RuCr$_2$Ge in #216
functional: r²SCAN
unit cell volume (16 atoms): 216.5 Å³

Mn4Pd in I4/m
functional: r²SCAN
unit cell volume (Z = 2): 146.9 Å³

GeTiO$_4$ in #113
functional: GGA-PBEsol
unit cell volume: 119.0 Å³
number of formula units Z: 2

Cs2KAc3Te6 in C2/m
functional: optB88-vdW
unit cell volume: 1067 Å³
number of atoms in the cell: 24

In$_2$Au in #166
functional: GGA-PBEsol
unit cell volume (hexagonal axes): 211.3 Å³
number of formula units Z: 3
volume per atom: 23.47 Å³

corundum-type Ta$_2$Mg$_4$O$_9$
functional: GGA-PBE
unit cell volume: 332.8 Å³
number of formula units Z: 2

Mo$_3$Ta in #11
functional: r²SCAN
unit cell volume: 129.1 Å³
number of formula units Z: 2

PtCuAsS$_2$ in #36
functional: r²SCAN
unit cell volume (Z = 4): 350.0 Å³